Within r2SCAN+rVV10, against HSE06's band edges, the Co interstitial in α-arsenic monosulfide is found to have a donor ionization energy of 1.46 eV, an EA − EV of 2.11 eV and a distance of the deepest charge transition level from the closer band edge of 1.08 eV.
In at the Ni position in NiSi64 [R-3m] was studied in a hydrogen-like model (on r2SCAN's band mass) (remark: a hydrogen-like estimate), where its donor ionization energy equals 0.05 eV and its distance of the deepest charge transition level from the closer band edge equals 0.05 eV.